crystal  space group  system  theory  separation between the conduction band edge and the lowest unoccupied d level in G₀W₀ starting from HSE06 [eV]
Co2MnO3  Imm2  start: HSE06  spin-polarised G0W0 from HSE06  1.63